Ti2O3 in Immm by HSE -> largest atom-resolved magnetic moment 0.63 μ_B, magnetic polarization J 0.00 T
YCoHfN$_3$ in Pnma by r²SCAN -> largest atom-resolved magnetic moment 1.74 μ_B, magnetic polarization J 0.00 T, energy change from FM to the most stable non-FM ordering -154 meV per magnetic atom
Na$_5$Cu$_3$(HAsO$_4$)(AsO$_4$)$_3$ in P1 by r²SCAN+U -> largest atom-resolved magnetic moment 0.74 μ_B, magnetic polarization J 0.00 T, energy change from FM to the most stable non-FM ordering -8 meV per magnetic atom
FeCoGa in P$\bar{3}$m1 by r²SCAN -> largest atom-resolved magnetic moment 2.96 μ_B, magnetic polarization J 1.27 T, magnitude of the spin polarization at the Fermi level 21 %, energy change from FM to the most stable non-FM ordering 51 meV per magnetic atom
FeNbO$_4$ in Cc by HSE -> largest atom-resolved magnetic moment 4.02 μ_B, magnetic polarization J 0.00 T, energy change from FM to the most stable non-FM ordering -80 meV per magnetic atom
Ca$_6$ZnMnO$_8$ in P4/mmm by r²SCAN+U -> largest atom-resolved magnetic moment 4.37 μ_B, magnetic polarization J 0.00 T, energy change from FM to the most stable non-FM ordering -14 meV per magnetic atom
NaFe$_2$Si$_2$ in I4/mmm by r²SCAN -> largest atom-resolved magnetic moment 1.95 μ_B, magnetic polarization J 0.53 T, magnitude of the spin polarization at the Fermi level 18 %, energy change from FM to the most stable non-FM ordering 7 meV per magnetic atom
Cu$_2$MoO$_4$(O$_2$) in P2/c by r²SCAN -> largest atom-resolved magnetic moment 0.53 μ_B, magnetic polarization J 0.00 T, energy change from FM to the most stable non-FM ordering -78 meV per magnetic atom
Co$_2$Ru$_5$ in P$\bar{3}$m1 by r²SCAN -> largest atom-resolved magnetic moment 2.00 μ_B, magnitude of the spin polarization at the Fermi level 28 %
TiIrF5 in C2/m by r²SCAN+U (remark: the magnetic order is undecided) -> largest atom-resolved magnetic moment 0.40 μ_B, magnetic polarization J 0.06 T, energy change from FM to the most stable non-FM ordering 0.0 meV per magnetic atom
CuTi2MoO6 in Pmma by r²SCAN+U (remark: the magnetic order is undecided) -> largest atom-resolved magnetic moment 1.16 μ_B, magnetic polarization J 0.00 T, magnitude of the spin polarization at the Fermi level 0.00 %, energy change from FM to the most stable non-FM ordering -1 meV per magnetic atom
Sm$_2$Te in R$\bar{3}$m by HSE (remark: 4f moments left out) -> largest atom-resolved magnetic moment 0.12 μ_B, magnetic polarization J 0.02 T